Simulation summary

rVV10 run on PbNi₉Fe₂ (P4/mmm) (remark: another spin order may be lower) finished: total spin moment = 10.46 μB/formula unit